{"formula": "ordered Hf0.5Zr0.5O2", "sg": "#7", "case": "(W(Hf) + Al(Hf)) complex, alloy with ordered site occupancy", "xc": "PBE0", "remark": "some electrons of Al_Hf–W_Hf(-4) may be the host's own; Al_Hf–W_Hf(-4) may not be converged", "metastable (3-/4-) defect level above the top of the valence band [eV]": 5.54}
{"formula": "monoclinic HfO2", "sg": "P21/c", "case": "Ca on Hf's site next to S on O's site", "xc": "HSE06", "metastable (3+/2+) defect level above the top of the valence band [eV]": 0.93, "metastable (3+/2+) defect level below the bottom of the conduction band [eV]": 4.76, "metastable (2+/+) defect level above the top of the valence band [eV]": 2.36, "metastable (2+/+) defect level below the bottom of the conduction band [eV]": 3.33, "metastable (+/0) defect level above the top of the valence band [eV]": 1.54, "metastable (+/0) defect level below the bottom of the conduction band [eV]": 4.15}
{"formula": "monoclinic gallium oxide", "case": "(v(Ga) + S(O)) complex", "xc": "HSE06", "remark": "S_O–v_Ga(+5) may not be converged; S_O–v_Ga can rearrange into a lower defect", "metastable (5+/4+) defect level above the top of the valence band [eV]": 2.04, "metastable (5+/4+) defect level below the bottom of the conduction band [eV]": 2.15}